First-principles data

compound & symmetry & functional & remark & result \\
\hline
Al$_{5}$AsTeSe$_{3}$ & No. 44 & DFT-PBEsol & - & cell volume V 403.9 Å³; number of atoms in the cell 20 \\
Si$_{39}$BC$_{39}$As & No. 8 & DFT-r2SCAN & - & conventional cell volume (160 atoms) 1669 Å³ \\
Li$_{2}$HOCl & No. 62 & DFT-PBEsol & - & cell volume 289.4 Å³; number of formula units Z 4 \\
NiGe (nickel germanide) & No. 194 & DFT-HSE06 & - & cell volume V 54.78 Å³; number of atoms in the cell 4 \\
Ba$_{5}$Zn$_{5}$Ga$_{2}$ & No. 12 & DFT-r2SCAN & - & unit cell volume (24 atoms) 794.6 Å³; volume per atom 33.11 Å³ \\
LiCuHgSiS4 & I-4 & DFT-HSE06 & - & cell volume (16 atoms) 319.5 Å³ \\
CoNiSi$_{2}$ & No. 25 & DFT-PBEsol & - & volume of the unit cell 44.37 Å³; number of formula units Z 1 \\
Li2SrSiSe4 & I-42m & DFT-r2SCAN & - & cell volume 379.5 Å³; number of atoms in the cell 16 \\
Rb2PtTeS & Imm2 & r²SCAN+rVV10 & - & conventional cell volume 300.9 Å³; number of formula units Z 2 \\
high quartz (silica) & - & AM05 & - & unit cell volume 125.1 Å³; number of atoms in the cell 9 \\
fcc lithium & - & SevenNet-l3i5 (machine-learned potential) & - & unit cell volume 80.47 Å³; number of atoms in the cell 4 \\
TlAgCdSe2 & P3m1 & r²SCAN+rVV10 & - & unit-cell volume (Z = 1) 132.8 Å³; volume per atom 26.55 Å³ \\
RuCoGa$_{2}$ & No. 225 & WC & - & volume of the conventional unit cell 201.3 Å³; number of atoms in the cell 16 \\
ordered ZrSe$_{0.75}$Te$_{1.25}$ & No. 8 & rev-vdW-DF2 & - & volume of the conventional unit cell 690.7 Å³; number of atoms in the cell 24 \\
ScRh16Pt7 & Cm & DFT-r2SCAN & - & conventional cell volume (48 atoms) 688.3 Å³ \\
Au$_{3}$SbO$_{4}$ & No. 218 & DFT-r2SCAN & - & unit-cell volume 247.3 Å³; number of formula units Z 2; volume per atom 15.46 Å³ \\
PtAg2In & I-4m2 & DFT (LDA) & doubtful: it relaxed to a cell whose proportions differ from the given one's by over 8% & cell volume V (Z = 2) 131.2 Å³ \\
Ge4SOSeTe & Pm & r²SCAN+rVV10 & - & cell volume V (Z = 1) 180.8 Å³ \\
ScSn$_{3}$As$_{4}$ & No. 221 & DFT-PBE & - & volume of the conventional unit cell 189.6 Å³; number of formula units Z 1 \\
MgBeSi2As4 & I-4 & rMS-RPBEl & - & unit cell volume 346.6 Å³; number of formula units Z 2 \\
LiIn3Sb2Te2 & P-4m2 & DFT-PBEsol & - & cell volume 267.6 Å³; number of formula units Z 1 \\
HfSiSe (hafnium silicon selenide) & No. 164 & r²SCAN+rVV10 & - & unit cell volume (Z = 2) 124.3 Å³ \\
RbCuTiO$_{3}$ & No. 63 & r²SCAN+rVV10 & - & volume of the unit cell (24 atoms) 407.8 Å³ \\
HfCoSi & No. 62 & DFT-PBEsol & - & volume of the unit cell 168.3 Å³; number of atoms in the cell 12 \\
ordered In$_{0.75}$Ga$_{0.25}$ & No. 63 & DFT-r2SCAN & - & unit-cell volume (16 atoms) 388.3 Å³ \\
BaTi6O12 & I4/m & DFT-HSE06 & - & unit cell volume (76 atoms) 918.8 Å³ \\
Sc2Ir2Ga3Al & Cm & DFT-r2SCAN & - & unit-cell volume 269.4 Å³; number of atoms in the cell 16; volume per atom 16.84 Å³ \\
SnGe & No. 216 & PW91 & - & conventional cell volume 244.1 Å³; number of formula units Z 4; volume per atom 30.51 Å³ \\
bcc iron & No. 229 & DFT-PBEsol & - & cell volume (2 atoms) 21.64 Å³; volume per atom 10.82 Å³ \\
Cu$_{2}$ZrAs$_{2}$ & No. 164 & MACE-MPA-0 (machine-learned potential) & - & unit cell volume (5 atoms) 86.54 Å³ \\
ordered Bi$_{2}$S$_{1.5}$Se$_{0.5}$Te & No. 160 & DFT (LDA) & - & unit cell volume (hexagonal axes) 825.9 Å³; number of atoms in the cell 30 \\
cubic Mn$_{2}$NiGa & - & DFT-r2SCAN & - & unit-cell volume 207.0 Å³; number of atoms in the cell 16 \\